Q: What does r²SCAN give for ZnCdHg$_{3}$S$_{2}$Te$_{3}$ [Pm] ((001) in-plane biaxial strain of -1%)?
A: The longest S–neighbour distance in the first coordination sphere is 2.698 Å and the strain along the (001) plane normal is 0.795 %.

Task: estimate the r2SCAN+D3(BJ) result for C$_{6}$H$_{9}$N$_{3}$S$_{2}$ [P2$_{1}$] ((001) in-plane biaxial strain of +1.2%).
Answer: longest S–neighbour distance in the first coordination sphere 1.676 Å and strain along the (001) plane normal -0.161 %